Calculations on Ga2SeTe2 (R-3m) with PBE+D3(BJ) yield a unit-cell volume (hexagonal axes) of 363.8 Å³ and a number of atoms in the cell of 15. With PBEsol, we obtain for CaYSbS (R3m) a unit-cell volume (hexagonal axes) of 307.7 Å³ and a number of atoms in the cell of 12. Calculations on the manganese aluminum nitride Mn$_3$AlN (Pm-3m, cubic) with r²SCAN yield a unit-cell volume of 60.85 Å³ and a number of formula units Z of 1. Calculations on intermetallic La$_5$Sn$_3$ (P6$_3$/mcm, hexagonal) with PET-OMAD-S (machine-learned potential) (remark: doubtful: it relaxed to a cell whose proportions differ from the given one's by over 8%) yield a unit-cell volume of 515.7 Å³ and a number of formula units Z of 2.